Calculations on NaInF3 (space group C2/m) with r²SCAN yield an electron mass 7° off the ab-plane normal of 0.50 mₑ, a b-axis electron effective mass of 0.58 mₑ and an electron effective mass me* at 7° from a of 0.90 mₑ.

Calculations on C10H20CaN2O8S2 (space group P-1) with r2SCAN+rVV10 yield a me* at 8° from c of 3.0 mₑ, an electron effective mass m* along a direction tilted 9° from the reciprocal axis b* of 7.9 mₑ and a mn* at 2° to the bc-plane normal of 17 mₑ.

With r²SCAN, we obtain for BaZn2Se2O6Cl2 (space group No. 166) an ab-plane effective electron mass of 1.5 mₑ and an electron effective mass along [001] of 2.1 mₑ.

With r2SCAN+U, we obtain for V2GaO6 (space group No. 8) a b-axis electron effective mass of 1.2 mₑ and a me* at 2° from c of 6.2 mₑ.

Calculations on GeSi2As3 (space group No. 12) with r2SCAN+rVV10 yield an electron mass 15° off the ab-plane normal of 0.22 mₑ, an electron effective mass me* at 15° from a of 0.46 mₑ and a b-axis electron effective mass of 0.61 mₑ.

Calculations on LaPb6O7Cl (space group No. 12) with r2SCAN+rVV10 yield an electron mass 12° off the ab-plane normal of 1.5 mₑ and a conduction-band effective mass normal to that direction of 0.52 mₑ.

Calculations on Gd3ONS2 (space group No. 12) with r²SCAN yield a b-axis electron effective mass of 0.43 mₑ, an electron effective mass perpendicular to the bc plane of 6.2 mₑ and an electron effective mass along [001] of 20 mₑ.

Calculations on FeTe2O5Br (space group P21/c) with r2SCAN+U+rVV10 yield a mn* at 9° to the bc-plane normal of 34 mₑ.

Calculations on CsCaAsO4 (space group P21/m) with r²SCAN yield a mn* at 8° to the bc-plane normal of 0.47 mₑ, a b-axis electron effective mass of 0.48 mₑ and a me* at 8° from c of 0.50 mₑ.

Calculations on MnCuAg2O4 (space group No. 10) with r2SCAN+U yield a me* (6° from [10−1]) of 0.44 mₑ, a me* (16° from [101]) of 0.65 mₑ and a b-axis electron effective mass of 0.81 mₑ.

With r2SCAN+rVV10, we obtain for SbS24I3 (space group R3m) an ab-plane effective electron mass of 1.5 mₑ and an electron effective mass along [001] of 4.6 mₑ.

Calculations on Ba2AlMoO6 (space group C2/m) with r2SCAN+U yield an electron effective mass along a of 3.0 mₑ and a b-axis electron effective mass of 9.4 mₑ.

Calculations on CsYMgI6 (space group P312) with r2SCAN+rVV10 yield an ab-plane effective electron mass of 2.2 mₑ and an electron effective mass along [001] of 11 mₑ.

Calculations on RbV2AsO8 (space group P-3) with r²SCAN yield an ab-plane effective electron mass of 2.4 mₑ and an electron effective mass along [001] of 16 mₑ.

Calculations on Rb2GeCl2F4 (space group No. 12) with r²SCAN yield an electron effective mass me* at 16° from a of 0.58 mₑ, a b-axis electron effective mass of 0.93 mₑ and an electron mass 16° off the ab-plane normal of 0.95 mₑ.

Calculations on PaDy3Tl3S8 (space group No. 166) with r2SCAN+rVV10 yield an ab-plane effective electron mass of 1.5 mₑ and an electron effective mass along [001] of 1.6 mₑ.

Calculations on NdMoO4Br (space group P-1) with r²SCAN yield an electron mass 19° off the ab-plane normal of 1.1 mₑ, an electron effective mass m* along a direction tilted 10° from the reciprocal axis b* of 1.6 mₑ and an electron effective mass me* at 11° from a of 1.8 mₑ.

With r2SCAN+rVV10, we obtain for KNa2InCl4 (space group P2/m) a b-axis electron effective mass of 0.58 mₑ, a me* (9° from [101]) of 0.63 mₑ and a me* (12° from [10−1]) of 3.1 mₑ.

With r2SCAN+rVV10, we obtain for LaTl5Se4 (space group No. 12) a b-axis electron effective mass of 0.24 mₑ, an electron mass 19° off the ab-plane normal of 0.25 mₑ and an electron effective mass me* at 19° from a of 0.66 mₑ.

Calculations on C7H20Cl3CoN4O5 (space group No. 7) with r2SCAN+rVV10 yield an electron effective mass me* at 5° from a of 4.4 mₑ, a b-axis electron effective mass of 30 mₑ and an electron mass 5° off the ab-plane normal of 39 mₑ.

With r2SCAN+rVV10, we obtain for TlSb3F18 (space group No. 147) an ab-plane effective electron mass of 1.1 mₑ and an electron effective mass along [001] of 1.4 mₑ.

Calculations on NiAgLi2Cl6 (space group No. 1) with r2SCAN+U yield a me* at 5° from c of 1.1 mₑ and an electron effective mass me* at 6° from a of 2.9 mₑ.

Calculations on EuV2O9I (space group No. 57) with r²SCAN yield an electron effective mass along [001] of 24 mₑ.

With r²SCAN, we obtain for SrK2P2O6 (space group No. 12) a mn* at 8° to the bc-plane normal of 0.62 mₑ, a b-axis electron effective mass of 0.70 mₑ and a me* at 8° from c of 1.2 mₑ.